crystal, space group, system, theory, remark, result
Bi2Sn3Te6, "R-3m, rhombohedral", -, r²SCAN+rVV10, -, exfoliation energy per unit area 18.9 meV/Å²; exfoliation energy without dispersion correction 4 meV/Å²
PtSe2 (platinum diselenide), "R-3m, rhombohedral", for T = 600 K, r²SCAN+rVV10, -, median mean free path of heat carriers 51 nm; κ-weighted median phonon speed 2.4 km s⁻¹; median phonon lifetime (heat-carrying modes) 16 ps
ordered Zr0.5Ti0.5Te, "P-6m2, hexagonal", -, r²SCAN+rVV10, -, V/N 22.5 Å³ per atom
Y3Pd2Al9, "Immm, orthorhombic", -, r²SCAN, -, electronic DOS at the Fermi energy 0.31 per eV per atom
Fe2InO4, "Cm, monoclinic", -, r²SCAN+U, -, V/N 11.8 Å³ per atom
Rb2Ce2S5, "Cmce, orthorhombic", -, r²SCAN+rVV10, -, elastic constant C44 34.6 GPa; elastic constant C55 15.6 GPa; elastic constant C66 10.8 GPa
LiCu3ZrSe4, "P-43m, cubic", -, r²SCAN shifted to the HSE06 gap, -, threshold energy for direct absorption of 10 per micrometer 3.47 eV; optical absorption coefficient for vertical transitions at a wavelength of 589 nm 0.00 per μm; ideal solar cell efficiency for a 0.5 μm thick absorber with direct absorption only 5.2 %
Sr3Ta2O8, "C2/c, monoclinic", -, "MPB, on r²SCAN with the gap of HSE06", -, minimum wavelength for anomalous GVD in a waveguide 613 nm
Pnma Pd3B(001) on F-43m InAs(110), -, -, r²SCAN+rVV10, this method failed a lab check: work of separation, ideal work of separation (W_sep) 1.70 J m⁻²
GdFClI, "R3m, rhombohedral", -, r²SCAN+D3(BJ), -, elastic tensor component C44 6.40 GPa; largest single-site spin moment (m_max) 6.947 μB; Poisson's ratio νH in the Hill approximation 0.285
SrScInBr6, "P-31c, trigonal", -, r²SCAN+rVV10, -, energy offset between the first and second valence bands 0.45 eV
FeCo7, "Fm-3m, cubic", -, r²SCAN, -, density 8.87 g/cm3; cohesive energy 4.73 eV/atom; total DOS at the Fermi energy 0.60 per eV per atom
Zr5Al3S, "P6_3/mcm, hexagonal", -, r²SCAN, -, magnetization M 0.03 μB per atom
C18H8N4O2, P21/c, at 1 GPa, MACE-MPA-0+D3(BJ) (machine-learned potential), doubtful: it relaxed to a cell whose proportions differ from the given one's by over 8%, lowest optical phonon frequency at Γ (imaginary shown as negative) 32.60 cm^-1
MgIr2Ga, "P4/mmm, tetragonal", -, r²SCAN, -, interband contribution to ε2 at 0.5 eV 36; interband contribution to ε2 at 0.75 eV 11; interband contribution to ε2 at 1 eV 5.7; interband contribution to ε2 at 1.25 eV 6.0; interband contribution to ε2 at 1.5 eV 7.0; interband contribution to ε2 at 2 eV 12
Cd14GeTe16, P1, -, r²SCAN+rVV10, -, density 5.74 g/cm3; ΔE vs. competing phases 17 meV/atom; cohesive energy 2.48 eV/atom